Calculated properties

Task: estimate the r²SCAN result for ordered HgS0.75Se0.25 (space group Cm, No. 8).
Answer: unit cell volume (16 atoms) 430.1 Å³

Task: estimate the GGA-PBE result for SiSe2 (space group I-42d).
Answer: unit cell volume 330.0 Å³ and number of atoms in the cell 12

Task: estimate the GGA-PBEsol result for CoCu (space group P-3m1, No. 164).
Answer: unit cell volume (6 atoms) 65.04 Å³

Task: estimate the r²SCAN result for La2Pt4AsP3 (space group P-4m2, No. 115).
Answer: unit cell volume 184.7 Å³ and number of formula units Z 1

Q: What does r²SCAN give for BaMo3Te3 (space group P63/m, No. 176)?
A: The unit cell volume is 371.6 Å³ and the number of formula units Z is 2.

Q: What does LDA give for LiTaIrGa (space group F-43m, No. 216)?
A: The unit cell volume is 221.5 Å³ and the number of atoms in the cell is 16.

Q: What does rev-vdW-DF2 give for Cu2CrS4 (space group I-42m, No. 121)?
A: The unit cell volume (14 atoms) is 270.6 Å³.

Task: estimate the SevenNet-0 (machine-learned potential) result for CaPdF5 (space group Immm) (remark: doubtful: it relaxed to a cell whose proportions differ from the given one's by over 8%).
Answer: unit cell volume 229.5 Å³ and number of formula units Z 2

Task: estimate the r²SCAN result for Mg3B2N4 (space group R-3m, No. 166).
Answer: unit cell volume (hexagonal axes, 54 atoms) 708.5 Å³ and volume per atom 13.12 Å³

Task: estimate the PET-OMAD-S (machine-learned potential) result for KTlCa2Br6 (space group R3).
Answer: unit cell volume (hexagonal axes) 1018 Å³ and number of formula units Z 3

Task: estimate the r²SCAN result for K2LiRhH6 (space group Fm-3m, No. 225).
Answer: unit cell volume (40 atoms) 472.8 Å³

Q: What does PET-OMat-S (machine-learned potential) give for Fe3Co2Pt4 (space group C2/m, No. 12)?
A: The unit cell volume (18 atoms) is 229.7 Å³ and the volume per atom is 12.76 Å³.